Heusler AlCu$_2$Ti (-1.5% uniaxial strain along [110]) was studied in DFT-PBEsol, where its softest optical mode frequency at q = 0 (negative if unstable) equals 141.2 1/cm.
Within r2SCAN+rVV10, C$_{11}$H$_{16}$N$_4$O (P$\bar{1}$, #2) is found to have a nearest-neighbour H–O distance of 0.98 angstrom, a nearest-neighbour C–H distance of 1.08 angstrom, a nearest-neighbour C–N distance of 1.34 angstrom and a shortest N–N bond length of 1.35 angstrom.
magnesium telluride (F$\bar{4}$3m, #216) (+0.8% uniaxial strain along [001]) was studied in hybrid DFT (HSE06), where its computed band gap equals 3.23 eV. Experiment gives unstrained MgTe (zincblende, F-43m) a band gap of 3.4 eV (direct, low temperature).
Zn$_4$Cu$_2$Pt (I4/mmm, #139) was studied in DFT (r2SCAN), where its cell volume per atom equals 14.5 A^3/atom.
BiCuO$_2$ (P2$_1$/m, #11) was studied in DFT-PBEsol, where its shortest Bi–neighbor distance in the first coordination shell equals 2.185 angstrom and its longest Bi–neighbour distance in the first coordination sphere equals 2.662 angstrom.
a film of Si$_3$Ge(110) [diamond structure (100)] on AuI(001) was studied in r2SCAN+rVV10 with HSE06 band edges, where its VBM of Si$_3$Ge relative to AuI equals 0.748 eV and its CBM of Si$_3$Ge relative to AuI equals -0.529 eV.
Zn$_2$YbAs$_2$ (10$\bar{1}$0) (P$\bar{3}$m1, #164) (outermost layer a half layer of Yb, subsurface ZnAs) was studied in DFT (r2SCAN), where its surface energy equals 0.88 J m-2.
AlTaN$_2$ (11$\bar{2}$0) (P3m1, #156) (4.7 Å film) was studied in DFT (r2SCAN), where its surface energy equals 1.60 J m-2.
a film of BaAgP(10$\bar{1}$0) on SrTiO$_3$(100) was studied in r2SCAN+rVV10, where its work of separation equals 0.658 J m-2, its shortest distance across the interface equals 2.19 angstrom and its dipole potential step across the interface equals -0.282 eV.
Within DFT (r2SCAN), fluorine interstitial defect at the interface of SiO$_2$ with silicon (111), abrupt model (1.95×10¹⁴ per cm²) (remark: another sort of site lies lower; includes band bending; an idealized interface; this method failed its lab check) is found to have a ΔV$_{dopant}$ (electron energy, SiO$_2$ − Si) of 0.18 eV.
Within r2SCAN+rVV10, the Bi(0001)/1L-arsenene contact is found to have a work of adhesion W$_{adh}$ for rigid separation of 0.314 J m-2, a sheet-to-surface distance of 3.069 angstrom, a work function Φ of the contact of 4.014 eV and a change in vacuum level upon adsorption of the 2D material of 0.112 eV.
Within DFT (r2SCAN), irarsite (IrAsS) (P213) is found to have an ion-clamped dielectric constant of 13.8, an ionic part of the relative permittivity of 3.04, a n of 3.72, a linear birefringence of 0.000, a normal-incidence reflectivity from ε$_∞$ of 0.332 and an electronic part of the polarisability (α$_{el}$) of 9.49 Å³ per formula unit.
Within rev-vdW-DF2, Mg$_2$Sb$_2$Te$_5$ (P$\bar{3}$m1, #164) is found to have a net magnetic moment μ of 0.00 Bohr magnetons per atom.
Within rev-vdW-DF2, AgY$_4$La (101) (P4/mmm, #123) (10.4 Å film) is found to have a work function Φ of 3.19 eV.
CuPbLi$_2$F$_8$ (Cmmm, #65) was studied in hybrid DFT (HSE06), where its computed smallest direct band-gap energy E$_g$,dir equals 3.58 eV and its computed band gap including spin-orbit coupling equals 3.56 eV.
Within HSE06 + spin-orbit coupling, antimony selenide (C2/m, #12) is found to have an intrinsic conductivity per unit relaxation time (σ/τ) along the best-conducting principal axis at T = 600 K of 0.0059 ×10¹⁸ per Ω m s, an intrinsic conductivity per unit relaxation time (σ/τ) along the best-conducting principal axis at T = 900 K of 0.15 ×10¹⁸ per Ω m s, a second-highest principal conductivity over scattering time at 600 K without doping of 0.0057 ×10¹⁸ per Ω m s, a second-highest principal conductivity over scattering time at 900 K without doping of 0.13 ×10¹⁸ per Ω m s, a lowest principal conductivity over scattering time at 600 K without doping of 0.0026 ×10¹⁸ per Ω m s and a lowest principal conductivity over scattering time at 900 K without doping of 0.065 ×10¹⁸ per Ω m s.
PtMg$_3$Gd$_3$Ge$_2$ (P$\bar{6}$2m, #189) was studied in DFT (r2SCAN), where its electronic density of states at the Fermi level N(E$_F$) equals 0.42 per eV per atom.
Cr$_4$GaZnSe$_8$ (F$\bar{4}$3m, #216) was studied in DFT (r2SCAN), where its Zn 3d contribution to N(E$_F$) in states per eV per Zn atom equals 0.004, its Ga 4s contribution to N(E$_F$) in states per eV per Ga atom equals 0.33, its Ga 4p contribution to N(E$_F$) in states per eV per Ga atom equals 0.15, its Cr 3d contribution to N(E$_F$) in states per eV per Cr atom equals 0.74 and its Se 4p contribution to N(E$_F$) in states per eV per Se atom equals 0.14.
Within DFT (r2SCAN), Pt$_3$Ni (Pnma, #62) is found to have a computed band gap of 0.00 eV.
indium(I) selenide (Cmcm, #63) was studied in hybrid DFT (HSE06), where its cell volume per atom equals 27.2 A^3/atom.
Within r2SCAN+U, In$_2$MnF$_6$ (P$\bar{1}$, #2) is found to have a conduction-band density-of-states effective mass of 1.1 m_e, a 300 K effective density of conduction-band states N$_C$ of 2.8e+19 cm⁻³, a spacing of the two lowest conduction bands in the spin channel of the CBM of 1.45 eV, an effective mass (holes) of 2.6 m_e, a m*$_{DOS}$,h of 4.8 m_e and an effective density of states in the valence band at 300 K of 2.7e+20 cm⁻³.
NpIn$_2$O$_6$ (P4$_2$/mnm, #136) was studied in hybrid DFT (HSE06), where its computed band gap equals 3.36 eV.
BiZrNbO6 (P-31c) was studied in DFT (r2SCAN), where its elastic modulus c$_{11}$ equals 291 GPa, its elastic modulus c$_{12}$ equals 140 GPa, its elastic modulus c$_{13}$ equals 97.0 GPa, its elastic modulus c$_{33}$ equals 152 GPa, its elastic modulus c$_{44}$ equals 71.0 GPa and its elastic modulus c$_{15}$ equals 18.5 GPa.
Within r2SCAN with HSE06 band edges, $\mathrm{Li_{Pb}}$ in cerussite (lead carbonate) (remark: further charges may be stable) is found to have a charge-state transition level (0/-1) referenced to the VBM of 1.30 eV and a charge-state transition level (0/-1) under the CBM of 3.33 eV.